formula, symmetry, functional, "offset of the lowest direct gap above the band gap, calculated with the optimally tuned hybrid [eV]"
Al2Ge2O7, C2/c, "an optimally tuned hybrid (PBE-based, with a spin-orbit correction)", 0.00
Sr4CaO5, C2/m, "an optimally tuned hybrid (PBE-based, with a spin-orbit correction)", 0.13